crystal, space group, functional, result
K2SeBr2Cl4, I4/mmm, r2SCAN+rVV10, cell volume V (18 atoms) 497.0 Å³
Ba2PtAs3, Fmmm, r2SCAN+rVV10, cell volume V 1302 Å³; number of formula units Z 8
In4P3As, R3m, PET-OMat-S+D3(BJ) (machine-learned potential), cell volume V (hexagonal axes) 631.1 Å³; number of atoms in the cell 24
HfTiZnGa, I-4m2, HSE06, cell volume V 135.0 Å³; number of atoms in the cell 8
Ti3SnC, Pm-3m, OFR2, cell volume V 74.88 Å³; number of atoms in the cell 5
Sn2AsI, R-3m, OFR2, "cell volume V (hexagonal axes, Z = 3) 357.9 Å³; volume per atom 29.82 Å³"
monoclinic ZrO2, P21/c, SevenNet-0+D3(BJ) (machine-learned potential), cell volume V (Z = 4) 143.2 Å³; volume per atom 11.93 Å³
Al5P2AsBi2, C2, PBEsol, cell volume V 497.1 Å³; number of atoms in the cell 20; volume per atom 24.85 Å³
Sc4Rh3Cu, Im-3m, r2SCAN, cell volume V 266.4 Å³; number of formula units Z 2
Ba8Te3SeH8, C2/m, PET-OMat-S (machine-learned potential), cell volume V (40 atoms) 1073 Å³
LiCrP2Se6, C2, r2SCAN+rVV10, cell volume V (20 atoms) 454.6 Å³
Cd4SnSe5, Imm2, r2SCAN+D3(BJ), cell volume V 600.9 Å³; number of formula units Z 2
Pd3Ge2, Cmcm, r2SCAN, cell volume V (20 atoms) 316.4 Å³; volume per atom 15.82 Å³
CsNi2F8, P2/m, r2SCAN+U, cell volume V 178.2 Å³; number of atoms in the cell 11; volume per atom 16.20 Å³
Mg3ZrAu4, Im-3m, r2SCAN, cell volume V (Z = 2) 293.1 Å³
Ag2GaBO4, I-4, MACE-MPA-0 (machine-learned potential), cell volume V (Z = 2) 187.3 Å³